First-principles data

crystal	space group	case	functional	remark	result
AgAsTeO6	P-31c	interstitial As	r²SCAN with HSE06 band edges	further charges may be stable	(3+/+) CTL above the VBM 0.67 eV; (3+/+) CTL below the CBM 1.44 eV
InAsSe	P21/m	-	r²SCAN+rVV10	-	calculated band gap 0.6 eV
orthorhombic La3BS6	Cmc21, no. 36	-	r2SCAN meta-GGA	-	mean Bader charge on lanthanum atoms 1.94 e; mean Bader charge on boron atoms 1.56 e; mean Bader charge on sulfur atoms -1.23 e
AlInSrTe4	-	(100)-oriented film, ca. 12 Å thick, in the ordered crystal's own setting, outermost Te sites occupied by Se	v2-sregTM	-	ionization potential 5.6 eV
hexagonal Pt3SrGe2	P63/mmc, no. 194	-	r2SCAN meta-GGA	-	mean Bader charge on strontium atoms 1.45 e; mean Bader charge on platinum atoms -0.73 e; mean Bader charge on germanium atoms 0.36 e
tetragonal Ga2CuAsTe2	I-4m2, no. 119	-	r²SCAN+SOC	The undoped crystal's own electrons and holes change the coefficient by 10 μV/K or more up to 10¹⁹ per cm³ at 600 K and up to 10¹⁹ at 900 K, and the second set's often at heavier doping and lower temperature too. Those values, of which some even have their sign reversed, hang on the gap, and on giving electrons and holes the same relaxation time. r2SCAN usually makes a gap too narrow. HSE06 gives these bands a gap of 0.77 eV	σ/τ (undoped, 600 K) 0.14 ×10¹⁸ per Ω m s; σ/τ (undoped, 900 K) 0.88 ×10¹⁸ per Ω m s
triclinic C10H7F3O3	P-1, no. 2	-	r²SCAN+rVV10	-	hole effective mass m_h* at 2° from [010] 3.2 m0
SnF3	Fm-3m	-	r²SCAN+SOC	-	magnitude of the valence-band spin splitting 0.00 meV; α (VB spin splitting) 0.00 eV Å; conduction-band spin splitting 0.00 meV; coefficient α of the linear-in-k spin splitting in the conduction band 0.00 eV Å